Simulation summary

Compound	Space group	Functional	Result
Ba6GeO2	C2/m, no. 12	r²SCAN+rVV10	volume of the unit cell 681.5 Å³; number of atoms in the cell 18; volume per atom 37.86 Å³
TiZrO4	I-4m2	PBE	conventional cell volume 157.3 Å³; number of atoms in the cell 12
Sr2AmP2O8	R-3m, no. 166	r²SCAN	unit cell volume (hexagonal axes) 504.3 Å³; number of formula units Z 3; volume per atom 12.93 Å³
Ho4Li3F15	Pmma, no. 51	r²SCAN	volume of the unit cell 571.1 Å³; number of formula units Z 2